PbSnS2, (10-10)-oriented film, ~8 Å thick ({211} of the parent cubic lattice), outermost Pb replaced by Hg
functional: N12-SX
electron affinity: 4.0 eV

CrTa7Nb8S8 [P4mm]
functional: r²SCAN+rVV10
density: 9.58 g/cm³
energy above competing phases: 52 meV/atom
cohesive energy: 6.61 eV/atom
states at Fermi level: 0.59 per eV per atom

GdFe(CN)6·4H2O [Cmcm]
functional: r²SCAN+rVV10
mean Bader charge (Gd): 2.31 e
mean Bader charge (Fe): 1.22 e
mean Bader charge (C): 0.88 e
mean Bader charge (O): -1.24 e
mean Bader charge (N): -1.48 e
mean Bader charge (H): 0.63 e

Si, zinc substitutional
functional: DFT (r2SCAN)
remark: at or just beyond a band edge in HSE06
transition level above valence band (+1/0): -0.06 eV